TiNb₂CN₂ [P3̄m1, No. 164] by DFT-PBEsol -> lowest optical phonon at the zone centre (negative if imaginary) 158.5 cm⁻¹, resistivity from phonons at 300 K (in the basal plane) 27.16 μΩ cm, resistivity from phonons at 300 K (along c) 27.90 μΩ cm, electron-phonon coupling constant λ 1.161, electrons' mean free path at 300 K 2.508 nm
Ba₂TlSbO₆ [I4/m, No. 87] by DFT (r2SCAN) -> lowest optical phonon at the zone centre (negative if imaginary) 33.80 cm⁻¹
Sc₃Pt₂Zn [P4/mmm, No. 123] by DFT-PBEsol -> lowest optical phonon at the zone centre (negative if imaginary) 70.64 cm⁻¹
Sc₄AsSe₃ [Cmmm, No. 65] by DFT (LDA) -> lowest optical phonon at the zone centre (negative if imaginary) 89.07 cm⁻¹
Ir5Cu [P4/mmm] by SevenNet-l3i5 (machine-learned potential) -> lowest optical phonon at the zone centre (negative if imaginary) 57.98 cm⁻¹
Au2Ni2SnSb [I4mm] by SevenNet-l3i5 (machine-learned potential) -> lowest optical phonon at the zone centre (negative if imaginary) 49.34 cm⁻¹
Na₃Ag₃Sb₂ [R3̄m, No. 166] by DFT-PBEsol -> lowest optical phonon at the zone centre (negative if imaginary) 43.88 cm⁻¹, mean lattice thermal conductivity at 300 K 0.664 W/(m K), lattice thermal conductivity across the c axis at 300 K 0.743 W/(m K), lattice thermal conductivity along the c axis at 300 K 0.506 W/(m K), mean lattice thermal conductivity at 300 K with a single isotope of each element 0.665 W/(m K)
Cu2CdSnSeTe3 [Cm], +1.5% uniaxial strain along [010] by MACE-MPA-0 (machine-learned potential) -> lowest optical phonon at the zone centre (negative if imaginary) 44.61 cm⁻¹